Task: estimate the r²SCAN result for Sr$_{3}$Pd$_{4}$Zn$_{2}$ (space group C2/m, No. 12).
Answer: K$_{0}$ 60 GPa

Q: What does r²SCAN give for TaSiAs (space group P4/nmm, No. 129)?
A: The net magnetic moment μ is 0.0 μB/atom.

Task: estimate the r2SCAN+U result for Li4Ni3SnO8 (space group C2/m).
Answer: 2p-projected electron count per O site in the occupied bands 5.1 and VBM-referenced center of mass of the occupied O 2p partial DOS -3.20 eV

Task: estimate the r²SCAN result for ZrTiFe (space group Imma, No. 74).
Answer: log-log slope of magnetic moment versus volume 2.50 and B 108 GPa

Q: What does r2SCAN+rVV10 give for Ba2La4Bi3N2 (space group I4/mmm)?
A: The La–N nearest-neighbor distance is 2.54 Å, the Ba–N nearest-neighbor distance is 2.75 Å and the La–Bi nearest-neighbor distance is 3.40 Å.

Task: estimate the r²SCAN result for SnH$_{2}$F$_{2}$ (space group P2$_{1}$, No. 4).
Answer: r2SCAN E$_{g}$ w/o SOC 4.12 eV

Q: What does r2SCAN+U give for ZnCrRhO$_{4}$ (space group Imma, No. 74)?
A: The electron DOS effective mass is 0.68 m_0, the conduction band effective density of states N$_{c}$ at 300 K is 1.4e+19 cm⁻³, the splitting between the lowest CB and the next like-spin CB is 0.56 eV, the m$_{h}$ is 2.1 m_0, the hole DOS effective mass is 2.0 m_0 and the valence-band effective DOS at 300 K is 7.3e+19 cm⁻³.

Task: estimate the r2SCAN+U result for RuNiBa2O6 (space group Fm-3m).
Answer: unscreened Drude ħω_p 1.27 eV, lowest-energy plasmon 0.62 eV, extent of the optically clear region above the plasmon energy 0.45 eV, solar absorptance of an opaque sample 73 %, VLT (10 nm film) 46 % and ⟨ε$_{2}$^inter⟩ (800–2500 nm) 0.92

Task: estimate the r²SCAN result for Se substituting for Te in a sheet of GeTe (11.1% Se) (remark: doubtful).
Answer: ionization potential (IP) 5.6 eV

Q: What does r²SCAN give for Sc$_{2}$CoAl$_{4}$Ge$_{2}$ (space group I4/mmm, No. 139)?
A: The average Bader charge of Sc is 1.48 e, the average Bader charge of Co is -4.75 e, the average Bader charge of Al is 1.53 e and the average Bader charge of Ge is -2.17 e.

Q: What does HSE give for Hf3AuN (space group Pm-3m) ((110) biaxial strain, ε = -2%)?
A: The electronic density of states near the Fermi level (within about 0.2 eV) is 0.364 states/eV per atom.

Task: estimate the GGA-PBEsol result for ZrNiIr (space group Imma, No. 74).
Answer: E$_{form}$ -0.7 eV per atom

Task: estimate the r2SCAN+U result for CaNi$_{2}$O$_{3}$(O$_{2}$) (space group Pmmn, No. 59) (temp. 600 K).
Answer: median mean free path of heat-carrying phonons 20 nm, thermal-conductivity-weighted median phonon group velocity 3.5 km/s and κ-weighted median phonon relaxation time 4.6 ps

Q: What does r2SCAN+rVV10 give for GaN(110) [F$\bar{4}$3m]/LaRhO$_{3}$(100) [Pnma]?
A: The work of separation W$_{sep}$ is 2.69 J/m^2, the minimum atom–atom distance between film and substrate is 1.82 Å and the interface dipole (ID) is 0.248 eV.

Task: estimate the r2SCAN+rVV10 result for Ce$_{2}$SnAt$_{2}$ (space group R$\bar{3}$m, No. 166).
Answer: average volume per atom 41 Å³ per atom

Task: estimate the r²SCAN result for CaCuZnSn$_{2}$ (space group I$\bar{4}$m2, No. 119).
Answer: interband ε$_{2}$ at 3 eV 18 and interband ε$_{2}$ at 5 eV 6.4

Task: estimate the r²SCAN result for ThRuIn (space group C2/m).
Answer: Th–Ru nearest-neighbor distance 2.59 Å and Ru–In nearest-neighbor distance 2.75 Å

Q: What does r²SCAN give for the (010) surface of In7Ga3 (space group P-1) (ending in Ga over In and, on the other side, ending in In over In and Ga)?
A: The surface energy averaged over both terminations is 0.42 J/m^2 and the mean tensile surface stress τ (in-plane average) is 1.2 N/m.

Q: What does r2SCAN+rVV10 give for CaAl2I8 (space group C2/m)?
A: The B/G ratio is 1.93, the longitudinal sound velocity is 1.93 km/s, the transverse speed of sound is 1.07 km/s, the v$_{m}$ is 1.19 km/s, the T$_{D}$ is 102 K and the glass limit of κ$_{lat}$ is 0.19 W/(m·K).

Q: What does r²SCAN give for La$_{2}$Pd$_{3}$Cu (space group Pmm2, No. 25)?
A: The electric field gradient V$_{zz}$ at Cu is 5.89 ×10²¹ V/m², the EFG asymmetry parameter η at the Cu site is 0.15, the magnitude of C$_{Q}$(Cu) is 31.3 MHz and the maximum copper nuclear quadrupole resonance (NQR) frequency is 15.7 MHz.

Q: What does r²SCAN give for the 99Ru Mössbauer parameters of Zr$_{3}$Ru$_{2}$In (space group P4/mmm, No. 123)?
A: The Ru Mössbauer shift δ (w.r.t. Ru metal) is 0.02 mm/s, the electric quadrupole interaction parameter eQV_zz for ruthenium is 0.27 mm/s, the electric field gradient V$_{zz}$ at Ru is 3.50 ×10²¹ V/m² and the EFG asymmetry parameter η at the Ru site is 0.00.

Q: What does r2SCAN+rVV10 give for Pb4Te3S (space group P4/mmm)?
A: The Pb–S nearest-neighbor distance is 2.99 Å and the Pb–Te nearest-neighbor distance is 3.16 Å.

Q: What does r²SCAN give for SrMnTa$_{2}$N$_{4}$ (space group Cmcm, No. 63)?
A: The stiffness matrix element C$_{11}$ is 332 GPa, the stiffness matrix element C$_{12}$ is 153 GPa, the stiffness matrix element C$_{13}$ is 107 GPa, the stiffness matrix element C$_{22}$ is 398 GPa, the stiffness matrix element C$_{23}$ is 121 GPa and the stiffness matrix element C$_{33}$ is 357 GPa.

Q: What does r2SCAN with HSE06 band edges give for a K-for-Ba substitution in BaGa(BO$_{3}$)F$_{2}$ (space group P6$_{3}$/m, No. 176) (growth conditions most conducive to defect formation) (remark: further charges may be stable)?
A: The formation energy (charge 0, Fermi level at VBM) is 1.93 eV and the formation energy (charge -1, Fermi level at VBM) is 3.47 eV.

Task: estimate the r²SCAN result for the (001) surface of thallium nickelate (TlNiO$_{3}$) (space group Pnma, No. 62) (5.2-Å-thick slab).
Answer: CBM depth below vacuum 5.9 eV

Q: What does r²SCAN give for Sn replacing Al or Ga at the interface of Al$_{0.25}$Ga$_{0.75}$N grown on GaN(0001) (incorporated dose: 2.85x10^14 at/cm2)?
A: The E(Ga site, bulk GaN) − E(main interface site) is -0.03 eV, the E(Ga site, 5th atomic layer of GaN) − E(main interface site) is -0.01 eV, the energy relative to the main interface site (Ga site, third atomic layer of GaN) is 0.00 eV, the relative energy when substituting for Ga in the first GaN atomic layer (main interface site = 0) is 0.04 eV, the dopant energy on the Ga lattice site in the second Al$_{0.25}$Ga$_{0.75}$N atomic layer from the interface, relative to the primary interface site is 0.06 eV and the E(Al site, bulk Al$_{0.25}$Ga$_{0.75}$N) − E(main interface site) is 0.11 eV.

Q: What does r²SCAN give for RuBa2F8 (space group C2/m)?
A: The average spin moment per Ru atom including induced moments is 2 μB.

Q: What does r²SCAN give for the (0001) surface of MnPd$_{6}$Bi (space group R$\bar{3}$m, No. 166) (remark: on (0001), next to Pd)?
A: The energy barrier for H$_{2}$S dissociation from the molecularly adsorbed state (r²SCAN) is 0.17 eV, the H$_{2}$S dissociation TS energy (r2SCAN) is -0.27 eV and the E$_{ads}$(dissociated H$_{2}$S, adjacent fragments, r2SCAN) is -0.87 eV.

Task: estimate the r2SCAN shifted to the HSE06 gap result for AcSnSbO$_{6}$ (space group P$\bar{3}$1c, No. 163).
Answer: direct absorption onset at α = 1 μm⁻¹ 5.40 eV, calculated absorption onset energy minus bandgap 0.63 eV, direct absorption onset at α = 10 μm⁻¹ 5.82 eV, linear absorption coefficient (direct transitions, 589 nm) 0.00 per μm and theoretical maximum power conversion efficiency of a 0.5 μm thick solar cell from direct absorption 0.0 %

Task: estimate the r²SCAN result for Nb$_{2}$Co$_{3}$Al$_{3}$ (space group P4mm, No. 99) (+1.5% strain applied along the [110] axis).
Answer: unit-cell edge length a 3.840 Å, length of lattice vector c 7.449 Å, ρ$_{calc}$ 6.705 g/cm³, average nearest-neighbour interatomic distance 2.559 Å, min. Co–1NN distance 2.464 Å and longest Co–X distance (X = first-shell neighbor) 2.748 Å

Q: What does r²SCAN give for MgHf$_{2}$Nb (space group P4/mmm, No. 123)?
A: The real part of the relative permittivity at 633 nm is 1.9 and the dielectric loss factor ε″ at 633 nm wavelength is 17.

Q: What does HSE give for negative charge carriers (e⁻) in Ho$_{2}$O$_{2}$(CN$_{2}$) (space group P$\bar{3}$m1, No. 164)?
A: The thermoelectric power at 600 K and a carrier density of 1e+18 cm⁻³ is -548 μV K⁻¹, the thermoelectric power at 600 K and a carrier density of 1e+19 cm⁻³ is -351 μV K⁻¹, the thermoelectric power at 600 K and a carrier density of 1e+20 cm⁻³ is -169 μV K⁻¹ and the thermoelectric power at 600 K and a carrier density of 1e+21 cm⁻³ is -60 μV K⁻¹.